PtCrHfO6 (platinum chromium hafnium oxide) (P42nm) | r²SCAN | shear modulus of elasticity: 94.2 GPa | elastic modulus: 250 GPa | Poisson's ratio: 0.33 | crystallographic density D_x: 8.76 g/cm^3 | inverse volume compressibility: 240 GPa | universal elastic anisotropy (A_U): 2.1
TaTi3Si4 (Pmm2) | PET-OMat-S (machine-learned potential) | lowest zone-center optical phonon frequency (negative if imaginary): 101.7 cm^-1
La2Pd4As3Te (P-4m2), neutral As vacancy (V_As) (5-fold site), supercell size: 30 atoms | r²SCAN | average outward breathing displacement of the defect's nearest neighbours: -0.523 Å | max. displacement of host atoms: 1.558 Å
CoZnSn2O6 (cobalt zinc tin oxide) (R3) | GGA-PBEsol | lowest zone-center optical phonon frequency (negative if imaginary): 118.5 cm^-1
intermetallic Pd4Au3In4 (Immm) | r²SCAN | ⟨V_Bader⟩(Pd): 17.6 Å³ | ⟨V_Bader⟩(Au): 21.4 Å³ | ⟨V_Bader⟩(In): 16.8 Å³
intermetallic Sc3Ni2RhSn3 (P-62m) | r²SCAN | worst-axis resistivity scaling figure of merit ρ_0 × λ: 106 ×10⁻¹⁶ Ω m²
Ca2GeSiN4 (I-4), excess electron self-trapped as a small polaron | r²SCAN | polaron self-trapping energy: 0.82 eV | level position below the CBM: 2.64 eV | lattice deformation energy: 1.82 eV | hopping energy barrier E_hop: 0.78 eV
intermetallic Ti2PdPtIn2 (P-6m2) | r²SCAN | ΔE_f: -0.58 eV per atom
C7H6OS (P-1) | r2SCAN+rVV10 | energy above the hull (EAH): 191 meV atom⁻¹ | cohesive energy: 5.04 eV per atom | crystallographic density D_x: 1.56 g/cm^3
Cs3NaTh2S6 (cesium sodium thorium sulfide) (C2/m) | r2SCAN+rVV10 | absolute value of the nuclear quadrupole coupling constant of thorium: 825 MHz | max. NQR freq. (Th): 247 MHz
intermetallic MgTi5 (P-6m2), at p = 5 GPa | r2SCAN+D3(BJ)-ATM | volume: 17.0 Å³/atom
orthorhombic perovskite YScO3, N at the O position (N_O), Wyckoff position 8d at (0.19, 0.57, 0.69), chemical potential limit that minimizes the defect formation energy | r2SCAN with HSE06 band edges (remark: further charges may be stable) | formation energy at the VBM for charge state +3: -2.00 eV | formation energy at the VBM for charge state +2: -1.05 eV | formation energy at the VBM for charge state 0: 2.36 eV | formation energy at the VBM for charge state -1: 4.45 eV
K2Co(SeO3)2 (C2/m) | r2SCAN+U (remark: without LO-TO splitting) | highest Γ-point phonon frequency: 815 cm^-1
CuZn2In (P21/m) | r²SCAN | 5p orbital population per In atom (occupied states): 2.9 | centre of gravity of the occupied In 5p states with respect to the Fermi energy: -3.78 eV
Sc2InGa2N5 (scandium indium gallium nitride) (C2/m) | TASK | average electron effective mass: 1.22 mₑ
ThCr2Si2-type NdIr2Si2 | r²SCAN | worst-axis resistivity scaling figure of merit ρ_0 × λ: 20.7 ×10⁻¹⁶ Ω m²